DFT results

Ti<sub>4</sub>MoCu<sub>3</sub> in P4/mmm, No. 123, uniaxial strain ∥ [100]: -1.6%; EAM (force field); volume: 15 Å3/atom
CsLu<sub>9</sub>In<sub>8</sub>Se<sub>18</sub> in C2/m, No. 12; DFT-r2SCAN; volume: 28 Å3/atom